Calculated properties

| compound | space group | system | method | size of cubic forces relative to harmonic forces in per cent for classical thermal motion | Γ_4ph as a percentage of Γ_total for heat-carrying phonons | percentage of lattice thermal conductivity from wave-like tunnelling |
|---|---|---|---|---|---|---|
| monoclinic Ga2S3 | - | calculated at 300 K | r²SCAN | 17 | 8 | 1 |
| trigonal YCoTeO6 | P-31c | calculated at 300 K | r²SCAN+U | 12 | 3 | 2 |
| monoclinic AgCu4(AsO4)3 | C2/c | calculated at 300 K | r²SCAN | 17 | 15 | 37 |
| orthorhombic ZnNiPt2O6 | Cmmm | calculated at 300 K | r²SCAN+U | 12 | 13 | 1 |